Simulation summary

| Compound | Symmetry | Case | Theory | Result | expt. |
|---|---|---|---|---|---|
| K2YbMoO4(PO4) | Ibca | - | r2SCAN | hole eff. mass (b direction) 9.2 m0; m$_{h}$* along a 16 m0 | - |
| Rb2AuBi | Cmcm | - | r2SCAN+rVV10 | mean atoms-in-molecules (AIM) basin volume for Rb 31.7 Å^3; mean atoms-in-molecules (AIM) basin volume for Au 38.0 Å^3; mean atoms-in-molecules (AIM) basin volume for Bi 51.3 Å^3 | - |
| KAcPo$_{2}$ | R$\bar{3}$m | - | r2SCAN shifted to the HSE06 gap + SOC | ordinary-ray index of refraction at a wavelength of 589 nm 3.54; RI at 589 nm (along c) 2.97 | - |
| In$_{4}$Sn$_{3}$O$_{12}$ | P1 | for T = 600 K | r2SCAN | lattice thermal conductivity κ$_{L}$ of an individual 100 nm crystallite along the a axis 1.8 W/(m·K); phonon thermal conductivity in the b direction inside one 100 nm grain 1.7 W/(m·K); lattice thermal conductivity along the c axis within a single 100 nm grain 1.7 W/(m·K) | - |
| NaTlS2 | R-3m | - | r2SCAN | shortest Tl–S distance 2.73 angstrom; shortest Na–S distance 2.90 angstrom | - |
| Sr3Ca4Mg | P4/mmm | - | r2SCAN | reflectance at 450 nm 59 %; reflectance at 550 nm 75 %; reflectance at 633 nm 77 %; reflectance at 650 nm 77 % | - |
| Ba$_{2}$YCu$_{4}$O$_{8}$ (Y124) | - | - | r2SCAN | dν/dP of the highest-wavenumber mode 4.3 cm-1/GPa; γ$_{i}$ of the highest-frequency mode 0.79; minimum mode Grüneisen parameter for frequencies at or above 50 cm-1 0.54; incompressibility 112 GPa | bulk modulus 118 GPa (powder, neutron diffraction) |
| BeCdSn$_{2}$P$_{4}$ | I$\bar{4}$ | (121) slab, terminated by half a plane of P, with Sn beneath, from the bulk band edges | r2SCAN | CBM depth below vacuum 4.1 eV | - |